DFT results

Q: What does DFT-HSE06 give for GaAlSe3 (R32) (on the lattice of GaAlS3)?
A: The calculated band gap is 1.4 eV.

Task: estimate the DFT-HSE06 result for Lu6TaO12 (R-3).
Answer: calculated band gap 0.0 eV

Task: estimate the DFT-r2SCAN result for V4AuZnC2 (P-6m2).
Answer: calculated band gap 0.0 eV

Task: estimate the DFT-r2SCAN result for CaPdF6 (Fm-3m) (with the lattice vectors of SrPdF6).
Answer: calculated band gap 2.4 eV

Q: What does HSE12 give for Pb3ZnSTe2Se (Pm)?
A: The calculated band gap is 1.4 eV.

Task: estimate the HSE12s result for h-boron nitride (P63/mmc) (strained +1.2% in shear between [11-20] and [0001]).
Answer: calculated band gap 5.7 eV
As measured, unstrained BN (hexagonal, P63/mmc) has a band gap of 6.4 eV (approximate).

Q: What does r2SCAN+rVV10 give for Cs3ScNp2S6 (C2/m)?
A: The calculated band gap is 0.5 eV.

Task: estimate the GW (G₀W₀@HSE06) result for ordered Sn0.5Ge0.5O2 (Cmmm).
Answer: calculated band gap 3.8 eV